Computed values

We ran r²SCAN on Cu₂InCrS₄ (Cm) and found that its E_nonpolar − E_polar is 33.5 meV/atom.